Computed values

[r2SCAN] Ni12P5 [I4/m]: unit cell volume (Z = 2) = 366.2 Å³
[WC] La2H2Te2SeS [Pm]: unit cell volume = 205.3 Å³, number of atoms in the cell = 8
[PBEsol] Na2TiO3 (sodium titanium oxide) [Cmc21]: unit cell volume (24 atoms) = 349.2 Å³
[PET-MAD-S 1.6 (machine-learned potential)] titanium [P6/mmm]: unit cell volume = 51.37 Å³, number of atoms in the cell = 3, volume per atom = 17.12 Å³
[PBEsol] W-Ru-Co compound WRuCo6 [P-6m2]: unit cell volume (Z = 1) = 88.00 Å³
[r2SCAN] Y-Zr compound Y3Zr4 [P63/m]: unit cell volume (Z = 2) = 378.0 Å³, volume per atom = 27.00 Å³
[r2SCAN] Ni9GaAs2 [P4/mmm]: unit cell volume = 133.3 Å³, number of formula units Z = 1, volume per atom = 11.11 Å³
[r2SCAN] δ-hafnium mononitride: unit cell volume = 91.82 Å³, number of formula units Z = 4